## InGaAs2 (P-4m2), P migration by the vacancy mechanism, ordered zinc-blende, on As's site, paired with a vacancy of As, charge +1
HSE06 hybrid DFT results
E<sub>mig</sub> within the (0 0 1) plane: 2.58 eV
highest transition-state energy among solute hops: 2.58 eV

## ZnIn2SnO6 (R3), O migration by the vacancy mechanism, charge: -2, path: the easiest
HSE06 on a learned potential's paths results
migration energy barrier: 1.17 eV